Computed values

In2GaP3 (space group P3m1) by PBE+D4 -> unit cell volume (6 atoms) 143.3 Å³, volume per atom 23.88 Å³
Li3Ni4O8 (space group P-1) by r²SCAN+U -> unit cell volume (Z = 1) 132.9 Å³
ScInTe3 (space group P21/m) by PET-MAD-S 1.6+D3(BJ) (machine-learned potential) -> unit cell volume (Z = 2) 332.8 Å³, volume per atom 33.28 Å³
SnTaNbS4O2 (space group Cm) by r²SCAN -> unit cell volume (Z = 2) 357.2 Å³